Computed values

Task: estimate the r²SCAN result for Na5WO4N in Cmc21.
Answer: V_zz(W) 27.5 ×10²¹ V/m², EFG asymmetry (W) 0.19, V_zz(N) -2.16 ×10²¹ V/m², EFG asymmetry (N) 0.35, N NQCC (absolute value) 1.07 MHz and N NQR frequency ν_NQR (highest line) 0.892 MHz

Task: estimate the r²SCAN result for Ca2Zn4InGe3 in P-4m2.
Answer: V_zz(Ca) 1.17 ×10²¹ V/m², EFG asymmetry (Ca) 0.43, Ca NQCC (absolute value) 1.16 MHz, Ca NQR frequency ν_NQR (highest line) 0.243 MHz, V_zz(In) -14.9 ×10²¹ V/m² and EFG asymmetry (In) 0.00